DFT results

BaMo3Te3, slab model of the (0001) surface, thickness ≈ 11 Å | optB88-vdW | density of states within about 0.2 eV of the Fermi energy: 0.576 states/eV per atom
Al2C2CrMo3 in P3m1 | rSCAN | density of states within about 0.2 eV of the Fermi energy: 0.581 states/eV per atom
Ag3Cu2NiIn2 in R3m, at 5 GPa | GGA-PBEsol | density of states within about 0.2 eV of the Fermi energy: 0.296 states/eV per atom
NbRuNiAl in I-4m2, at 2 GPa | rSCAN | density of states within about 0.2 eV of the Fermi energy: 0.602 states/eV per atom | average electron speed at the Fermi level: 2.442 10⁵ m/s
CaSrGaSi in Amm2 | SCAN | density of states within about 0.2 eV of the Fermi energy: 0.326 states/eV per atom
AsGa2InSb2 in P3m1, (10-10)-plane biaxial strain: -1.5% | GGA-PBEsol | density of states within about 0.2 eV of the Fermi energy: 0.073 states/eV per atom | strain energy per atom: 3.927 meV atom⁻¹ | ⟨σ_∥⟩ (tension positive): -1.503 GPa
ordered CaAl1.5Ga2.5 in Amm2, under biaxial strain of +3% in the (010) plane, other dimensions fixed | DFT-LDA | density of states within about 0.2 eV of the Fermi energy: 0.244 states/eV per atom
LiO8 in Cm, applied [010]–[100] shear of +1.5% | GGA-PBEsol | density of states within about 0.2 eV of the Fermi energy: 0.287 states/eV per atom | strain energy per atom: 0.031 meV atom⁻¹ | shear component of the stress tensor: 0.335 GPa